| Formula | Space group | Functional | Result |
|---|---|---|---|
| TiSbTe | Immm | PET-MAD-S 1.6 (machine-learned potential) | unit-cell volume 282.5 Å³; number of formula units Z 4; volume per atom 23.54 Å³ |
| MnAl$_4$ | Im$\bar{3}$m | r2SCAN | conventional cell volume (Z = 2) 178.8 Å³ |
| tantalum phosphide | P$\bar{6}$2m | r2SCAN | cell volume V (6 atoms) 107.2 Å³ |
| SrBAsO5 | P3121 | r2SCAN | volume of the unit cell 299.5 Å³; number of formula units Z 3 |
| Ni$_3$Zn$_{22}$ | C2/m | r2SCAN | cell volume 680.0 Å³; number of atoms in the cell 50 |
| Sr$_{15}$Ti$_{16}$GeO$_{48}$ | Fmm2 | r2SCAN | unit cell volume 3837 Å³; number of atoms in the cell 320 |
| RbCo$_2$F$_6$ | F$\bar{4}$3m | r²SCAN+U | conventional cell volume 505.4 Å³; number of atoms in the cell 36; volume per atom 14.04 Å³ |
| antiperovskite Sr3SnO | Pm-3m | MACE-MPA-0 (machine-learned potential) | unit cell volume 137.4 Å³; number of formula units Z 1 |
| NbW$_3$Ti$_2$C$_3$ | P3m1 | r2SCAN | unit cell volume (9 atoms) 115.1 Å³ |
| AgGaSSe | I212121 | PBEsol | unit cell volume (Z = 4) 364.0 Å³ |
| La$_2$GaSbTe$_6$ | Cm | r²SCAN+D3(BJ) | cell volume (Z = 2) 735.3 Å³ |
| GdIn$_{17}$As$_6$Se$_{36}$ | P1 | r²SCAN+rVV10 | unit cell volume 1563 Å³; number of atoms in the cell 60; volume per atom 26.05 Å³ |